[r2SCAN+U+rVV10 shifted to the HSE06 gap] MnGeBr4 (C2/m): absorption threshold for vertical transitions at α = 1 μm⁻¹ = 3.89 eV, computed absorption onset relative to the band gap = 0.43 eV, absorption threshold for vertical transitions at α = 10 μm⁻¹ = 4.09 eV, direct-transition absorption coefficient α(589 nm) = 0.00 per μm, maximum theoretical PV efficiency for a 0.5-micrometer-thick absorber (direct absorption only) = 0.1 %
[r2SCAN+U+rVV10 shifted to the HSE06 gap] RbKNiBr4 (P21/m): absorption threshold for vertical transitions at α = 1 μm⁻¹ = 3.49 eV, computed absorption onset relative to the band gap = 0.06 eV, absorption threshold for vertical transitions at α = 10 μm⁻¹ = 3.90 eV, direct-transition absorption coefficient α(589 nm) = 0.00 per μm, maximum theoretical PV efficiency for a 0.5-micrometer-thick absorber (direct absorption only) = 1.3 %
[r2SCAN+rVV10 shifted to the HSE06 gap] C18H14ClN3O3 (P-1): absorption threshold for vertical transitions at α = 1 μm⁻¹ = 4.24 eV, computed absorption onset relative to the band gap = 0.06 eV, absorption threshold for vertical transitions at α = 10 μm⁻¹ = 4.51 eV, direct-transition absorption coefficient α(589 nm) = 0.00 per μm, maximum theoretical PV efficiency for a 0.5-micrometer-thick absorber (direct absorption only) = 0.0 %
[r2SCAN+rVV10 shifted to the HSE06 gap] AgAuCl2 (C2/m): absorption threshold for vertical transitions at α = 1 μm⁻¹ = 3.93 eV, computed absorption onset relative to the band gap = 0.60 eV, absorption threshold for vertical transitions at α = 10 μm⁻¹ = 4.20 eV, direct-transition absorption coefficient α(589 nm) = 0.00 per μm, maximum theoretical PV efficiency for a 0.5-micrometer-thick absorber (direct absorption only) = 0.1 %
[r2SCAN+rVV10 shifted to the HSE06 gap] NH4InCl4 (I41/a): absorption threshold for vertical transitions at α = 1 μm⁻¹ = 5.12 eV, computed absorption onset relative to the band gap = 0.01 eV, absorption threshold for vertical transitions at α = 10 μm⁻¹ = 5.60 eV, direct-transition absorption coefficient α(589 nm) = 0.00 per μm, maximum theoretical PV efficiency for a 0.5-micrometer-thick absorber (direct absorption only) = 0.0 %
[r2SCAN shifted to the HSE06 gap + SOC] BaBi2F8 (C2/m): absorption threshold for vertical transitions at α = 1 μm⁻¹ = 5.07 eV, computed absorption onset relative to the band gap = 0.09 eV, absorption threshold for vertical transitions at α = 10 μm⁻¹ = 5.39 eV, direct-transition absorption coefficient α(589 nm) = 0.00 per μm, maximum theoretical PV efficiency for a 0.5-micrometer-thick absorber (direct absorption only) = 0.0 %
[r2SCAN shifted to the HSE06 gap] SrCaZnF6 (P-31c): absorption threshold for vertical transitions at α = 1 μm⁻¹ = 8.79 eV, computed absorption onset relative to the band gap = 0.99 eV, absorption threshold for vertical transitions at α = 10 μm⁻¹ = 9.29 eV, direct-transition absorption coefficient α(589 nm) = 0.00 per μm, maximum theoretical PV efficiency for a 0.5-micrometer-thick absorber (direct absorption only) = 0.0 %
[r2SCAN shifted to the HSE06 gap + SOC] LiPb2GaCl6 (R3): absorption threshold for vertical transitions at α = 1 μm⁻¹ = 3.04 eV, computed absorption onset relative to the band gap = 0.22 eV, absorption threshold for vertical transitions at α = 10 μm⁻¹ = 3.91 eV, direct-transition absorption coefficient α(589 nm) = 0.00 per μm, maximum theoretical PV efficiency for a 0.5-micrometer-thick absorber (direct absorption only) = 3.6 %
[r2SCAN+rVV10 shifted to the HSE06 gap] Cs3Rb3CaCl8 (R-3m): absorption threshold for vertical transitions at α = 1 μm⁻¹ = 6.24 eV, computed absorption onset relative to the band gap = 0.04 eV, absorption threshold for vertical transitions at α = 10 μm⁻¹ = 7.26 eV, direct-transition absorption coefficient α(589 nm) = 0.00 per μm, maximum theoretical PV efficiency for a 0.5-micrometer-thick absorber (direct absorption only) = 0.0 %
[r2SCAN shifted to the HSE06 gap] K2NaNpO5 (Immm): absorption threshold for vertical transitions at α = 1 μm⁻¹ = 4.21 eV, computed absorption onset relative to the band gap = 1.15 eV, absorption threshold for vertical transitions at α = 10 μm⁻¹ = 4.26 eV, direct-transition absorption coefficient α(589 nm) = 0.00 per μm, maximum theoretical PV efficiency for a 0.5-micrometer-thick absorber (direct absorption only) = 0.2 %
[r2SCAN+U shifted to the HSE06 gap] CaMn3(P2O7)2 (P21/c): absorption threshold for vertical transitions at α = 1 μm⁻¹ = 6.09 eV, computed absorption onset relative to the band gap = 0.82 eV, absorption threshold for vertical transitions at α = 10 μm⁻¹ = 7.88 eV, direct-transition absorption coefficient α(589 nm) = 0.00 per μm, maximum theoretical PV efficiency for a 0.5-micrometer-thick absorber (direct absorption only) = 0.0 %
[r2SCAN+rVV10 shifted to the HSE06 gap] C16H10N2O3 (P-1): absorption threshold for vertical transitions at α = 1 μm⁻¹ = 4.01 eV, computed absorption onset relative to the band gap = 0.00 eV, absorption threshold for vertical transitions at α = 10 μm⁻¹ = 4.13 eV, direct-transition absorption coefficient α(589 nm) = 0.00 per μm, maximum theoretical PV efficiency for a 0.5-micrometer-thick absorber (direct absorption only) = 0.0 %
[r2SCAN+rVV10 shifted to the HSE06 gap] C10H13NO4 (P-1): absorption threshold for vertical transitions at α = 1 μm⁻¹ = 4.73 eV, computed absorption onset relative to the band gap = 0.04 eV, absorption threshold for vertical transitions at α = 10 μm⁻¹ = 4.74 eV, direct-transition absorption coefficient α(589 nm) = 0.00 per μm, maximum theoretical PV efficiency for a 0.5-micrometer-thick absorber (direct absorption only) = 0.0 %
[r2SCAN shifted to the HSE06 gap] SrGe4O9 (P321): absorption threshold for vertical transitions at α = 1 μm⁻¹ = 5.34 eV, computed absorption onset relative to the band gap = 0.13 eV, absorption threshold for vertical transitions at α = 10 μm⁻¹ = 6.20 eV, direct-transition absorption coefficient α(589 nm) = 0.00 per μm, maximum theoretical PV efficiency for a 0.5-micrometer-thick absorber (direct absorption only) = 0.0 %
[r2SCAN+U shifted to the HSE06 gap] Rb2MnU3O11 (R-3c): absorption threshold for vertical transitions at α = 1 μm⁻¹ = 3.09 eV, computed absorption onset relative to the band gap = 0.00 eV, absorption threshold for vertical transitions at α = 10 μm⁻¹ = 3.62 eV, direct-transition absorption coefficient α(589 nm) = 0.00 per μm, maximum theoretical PV efficiency for a 0.5-micrometer-thick absorber (direct absorption only) = 3.5 %
[r2SCAN+rVV10 shifted to the HSE06 gap] CsUH2Br8 (P-1): absorption threshold for vertical transitions at α = 1 μm⁻¹ = 3.40 eV, computed absorption onset relative to the band gap = 0.51 eV, absorption threshold for vertical transitions at α = 10 μm⁻¹ = 3.54 eV, direct-transition absorption coefficient α(589 nm) = 0.00 per μm, maximum theoretical PV efficiency for a 0.5-micrometer-thick absorber (direct absorption only) = 1.6 %